Computed values

Within r2SCAN+rVV10 with HSE06 band edges, the L-Mg₂NF(100)/monoclinic MnPS₃(001) heterojunction is found to have an E_v(film) - E_v(substrate) of 1.58 eV and an E_c(film) - E_c(substrate) of 2.27 eV.

Within r²SCAN, YHfNi₂P₂ (P6₃/mmc) is found to have an electron occupation of the 3p subshell per phosphorus atom of 3.9 and a barycentre of the filled part of the P 3p band referenced to the Fermi energy of -4.48 eV.

Within r²SCAN, ScHf₄Co₅ (P4/mmm) is found to have a scandium 3d density of states at the Fermi energy per eV per scandium atom of 0.32, a hafnium 5d density of states at the Fermi energy per eV per hafnium atom of 0.40 and a cobalt 3d density of states at the Fermi energy per eV per cobalt atom of 0.15.

cubic SrN₂O₆(100)/anti-PbCl2-type Cs₂S(100) was studied in r2SCAN+rVV10, where its W_sep equals 0.242 J/m^2, its shortest nearest-neighbor distance across the interface equals 3.15 angstrom and its interface dipole barrier equals 2.67 eV.

Within r²SCAN, HoPt₂In (P6₃/mmc) is found to have a C_abs/V of a small sphere in water (400–700 nm) of 22 μm²/μm³ and a C_abs/V of a small sphere in water (700–1350 nm) of 5.8 μm²/μm³.

Within r2SCAN+rVV10 with HSE06 band edges, Ag-site Sr (SrAg) in CaAgSbTe₃ (P2₁/m) is found to have a charge-state transition level (+1/-1) referenced to the VBM of 0.97 eV and a charge-state transition level (+1/-1) under the CBM of 0.24 eV.

NaTlMgI₄ (P2₁/m) was studied in r2SCAN+rVV10, where its principal component of the electric field gradient at the sodium site equals -0.44 ×10²¹ V/m², its sodium electric field gradient (EFG) asymmetry parameter equals 0.73, its Na NQCC (absolute value) equals 1.12 MHz, its highest nuclear quadrupole resonance frequency of sodium equals 0.607 MHz, its principal component of the electric field gradient at the thallium site equals -6.49 ×10²¹ V/m² and its thallium electric field gradient (EFG) asymmetry parameter equals 0.37.

C₁₀H₂₀O₆ (P2₁) was studied in HSE06, where its theoretical lowest direct bandgap equals 7.18 eV and its theoretical electronic band gap E_g with SOC included equals 7.18 eV.

Y4PdPt2 (R-3m) was studied in r²SCAN, where its width of the hyperbolic region equals 0.00 eV and its interband ε_2 averaged over 800–2500 nm equals 32.

LaCO (C2/m) was studied in GW (G0W0 from r2SCAN), where its quasi-particle pole strength at the valence band top equals 0.76 and its quasi-particle pole strength at the conduction band bottom equals 0.81.

RbCu₂SnF₈ (P-1) was studied in r2SCAN+U, where its shortest Cu–F bond length equals 1.95 angstrom, its shortest Sn–F bond length equals 1.97 angstrom and its shortest Rb–F bond length equals 2.82 angstrom.

Within r2SCAN+rVV10, Rb₆Sn₅I₆F₁₀ (C2/m) is found to have an energy above the hull (EAH) of 0.0 meV/atom, an E_coh of 3.63 eV atom⁻¹, a ρ of 4.46 g/cm3 and a DFT+SOC formation energy of -2.139 eV atom⁻¹.

MgZn (Pnma) was studied in r²SCAN, where its spectral reflectance R(λ) at 450 nm equals 82 %, its spectral reflectance R(λ) at 550 nm equals 81 %, its spectral reflectance R(λ) at 633 nm equals 78 % and its spectral reflectance R(λ) at 650 nm equals 78 %.

Cs₂LiAlTe₂Br₂ (P2/c) was studied in derived from HSE06, and from the study of self-trapping (r2SCAN+rVV10, with the carrier's self-interaction removed), with any spin-orbit correction, where its theoretical bandgap with any SOC correction, minus the depth of the hole polaron level equals 2.14 eV.

Zr-site In (InZr) in polar orthorhombic ZrO₂ (Δμ at the growth limit of lowest defect ΔH_f) was studied in r2SCAN with HSE06 band edges (remark: further charges may be stable), where its formation energy E_f of the defect with charge +1 for a Fermi level at the top of the valence band equals 1.41 eV, its formation energy E_f of the defect with charge 0 for a Fermi level at the top of the valence band equals 2.11 eV and its formation energy E_f of the defect with charge -1 for a Fermi level at the top of the valence band equals 2.91 eV.

Ca₃Ni₄Si₄ (I-43m) was studied in r²SCAN, where its real dielectric function ε_1(633 nm) equals -1.7 and its ε_2 at 633 nm equals 20.

P-type transport in K₄I₂O₉ (P6₃/mmc) was studied in r2SCAN with spin–orbit coupling (remark: The holes are so heavy that they may hop rather than move in bands, which the calculation assumes), where its thermopower at 900 K for a doping level of 1e+18 cm⁻³ equals 762 μV K⁻¹, its thermopower at 900 K for a doping level of 1e+19 cm⁻³ equals 563 μV K⁻¹, its thermopower at 900 K for a doping level of 1e+20 cm⁻³ equals 365 μV K⁻¹ and its thermopower at 900 K for a doping level of 1e+21 cm⁻³ equals 163 μV K⁻¹.

Within r2SCAN+rVV10, K8H3Br4Cl (R-3m) is found to have an electron occupation of the 3p subshell per chlorine atom of 5.8 and a centre of gravity of the occupied Cl 3p states with respect to the top of the valence band of -2.62 eV.

Within r2SCAN+rVV10, amorphous La50Nb37Ta13 oxide (remark: a learned potential made the glass) is found to have an average Born effective charge of La of 4.36 e, an average Born effective charge of Nb of 5.51 e, an average Born effective charge of O of -2.46 e and an average Born effective charge of Ta of 5.37 e.

Within r²SCAN, amorphous Si53Ca47 oxide (remark: a learned potential made the glass) is found to have a static k value of 8.787.

Pt₄AlGa₃ (Im-3m) was studied in rSCAN, where its mean density of states in a window of roughly ±0.4 eV centred on E_F equals 0.380 states/eV per atom.

O-site Cl (ClO) in Ga₄TiO₈ (C2/m) (4i Wyckoff site with reduced coordinates (0.44, 0, 0.08)) was studied in HSE06 (remark: further charges may be stable), where its charge-state transition level (+1/0) referenced to the VBM equals 3.63 eV and its charge-state transition level (+1/0) under the CBM equals 0.64 eV.

InB₃O₆ (C2) was studied in HSE06, where its theoretical lowest direct bandgap equals 5.59 eV and its theoretical electronic band gap E_g with SOC included equals 5.27 eV.

Zr₂AuIn (I4/mmm) was studied in r²SCAN, where its plasma energy equals 4.30 eV, its √⟨v_F²⟩ equals 4.55 ×10⁵ m/s, its ρλ equals 13.1 ×10⁻¹⁶ Ω m², its smallest intraband plasma frequency equals 3.19 eV, its highest plasma frequency ω_p in any direction equals 4.75 eV and its ρλ product along the best axis equals 10.6 ×10⁻¹⁶ Ω m².